Calculated properties

When the point defect Co$_\text{Zn}$ in ZnInGeAs$_{3}$ (space group Cm) (under the most favorable growth conditions for the defect) is calculated with r2SCAN+rVV10 with HSE06 band edges, the formation energy with Fermi level at valence band top (charge +1) is 1.65 eV, the formation energy with Fermi level at valence band top (charge 0) is 1.05 eV and the formation energy with Fermi level at valence band top (charge -1) is 1.67 eV.